Simulation summary

- CoTaTe2 in P3m1: r2SCAN+rVV10 average second-order on-site IFC of Co atoms 217 N/m, average second-order on-site IFC of Ta atoms 237 N/m, average second-order on-site IFC of Te atoms 140 N/m
- Cd2Sn2Sb3As in C2: r2SCAN+rVV10 average second-order on-site IFC of Cd atoms 81 N/m, average second-order on-site IFC of Sn atoms 140 N/m, average second-order on-site IFC of Sb atoms 126 N/m, average second-order on-site IFC of As atoms 134 N/m
- Ni2ZrSnO6 in R3: r2SCAN+U average second-order on-site IFC of Ni atoms 191 N/m, average second-order on-site IFC of Zr atoms 332 N/m, average second-order on-site IFC of Sn atoms 411 N/m, average second-order on-site IFC of O atoms 206 N/m
- NaMnSi2O6 in C2/c: r2SCAN+U average second-order on-site IFC of Na atoms 63 N/m, average second-order on-site IFC of Mn atoms 326 N/m, average second-order on-site IFC of Si atoms 717 N/m, average second-order on-site IFC of O atoms 326 N/m
- Sr2GeO4 in Pna21: r²SCAN average second-order on-site IFC of Sr atoms 115 N/m, average second-order on-site IFC of Ge atoms 599 N/m, average second-order on-site IFC of O atoms 205 N/m
- Y2Pd2O7 in Fd-3m: r²SCAN average second-order on-site IFC of Y atoms 208 N/m, average second-order on-site IFC of Pd atoms 562 N/m, average second-order on-site IFC of O atoms 223 N/m
- SrIr2O6 in P-31m: r²SCAN average second-order on-site IFC of Sr atoms 88 N/m, average second-order on-site IFC of Ir atoms 648 N/m, average second-order on-site IFC of O atoms 218 N/m
- Ba2Mg2P3 in C2/m: r2SCAN+rVV10 average second-order on-site IFC of Ba atoms 70 N/m, average second-order on-site IFC of Mg atoms 89 N/m, average second-order on-site IFC of P atoms 102 N/m
- Ag2HgSiS4 in Pmn2_1: r²SCAN average second-order on-site IFC of Ag atoms 46 N/m, average second-order on-site IFC of Hg atoms 61 N/m, average second-order on-site IFC of Si atoms 278 N/m, average second-order on-site IFC of S atoms 145 N/m
- Mn5Fe in Cmmm: r²SCAN average second-order on-site IFC of Mn atoms 120 N/m, average second-order on-site IFC of Fe atoms 142 N/m
- TbBi2O4I in P4/mmm: r²SCAN average second-order on-site IFC of Tb atoms 181 N/m, average second-order on-site IFC of Bi atoms 203 N/m, average second-order on-site IFC of O atoms 148 N/m, average second-order on-site IFC of I atoms 43 N/m
- AuInSe2 in P4_2/m: r2SCAN+rVV10 average second-order on-site IFC of Au atoms 114 N/m, average second-order on-site IFC of In atoms 129 N/m, average second-order on-site IFC of Se atoms 131 N/m